First-principles data

Formula, Space group, System, Theory, Remark, Result
Hf4GeAs3, "P-3m1, No. 164", -, DFT (r2SCAN), -, absorption of a small sphere in water (400 to 700 nm) 16 μm²/μm³; absorption of a small sphere in water (700 to 1350 nm) 5.9 μm²/μm³
Sr2GaNbO6, "I4/m, No. 87", "vacancy on the O sublattice (V_O), 4e site (0, 0, 0.25)", r2SCAN with HSE06 band edges, further charges may be stable, zero phonon line (hole capture at charge 0) 3.45 eV; relaxation energy (hole capture at charge 0) 1.62 eV; mean phonon energy (hole capture at charge 0) 44 meV; lower bound on the Huang Rhys factor (hole capture at charge 0) 37.3; classical barrier to nonradiative capture (hole capture at charge 0) 0.51 eV; emission peak if radiative (hole capture at charge 0) 1.83 eV
ordered Mg0.5Zn0.5Se, "P-4m2, No. 115", holes in the valence band, r2SCAN+SOC, -, Seebeck coefficient at 300 K (doping 1e+18 per cm³) 550 μV/K; Seebeck coefficient at 300 K (doping 1e+19 per cm³) 354 μV/K; Seebeck coefficient at 300 K (doping 1e+20 per cm³) 172 μV/K; Seebeck coefficient at 300 K (doping 1e+21 per cm³) 59 μV/K
NiAuF, "Cmc21, No. 36", -, DFT (r2SCAN), -, bulk modulus 82 GPa
Y6Ag5Bi, "Immm, No. 71", -, DFT (r2SCAN), -, resistivity times mean free path along worst axis 25.8 ×10⁻¹⁶ Ω m²
a-ITZO (Sn:Zn:In = 53:30:17), -, -, r2SCAN+rVV10, a learned potential made the glass; this method failed its lab check; its conductivities tend to be low, Allen-Feldman thermal conductivity at 300 K 0.799 W/(m K); thermal diffusivity at 300 K 0.315 mm²/s
RbAgPdSe2, "P21/m, No. 11", -, r2SCAN+rVV10, -, volume 25 Å³ per atom
orthorhombic CaSnO3, -, -, DFT (r2SCAN), -, isochoric specific heat at 298 K 0.474 J/(g K)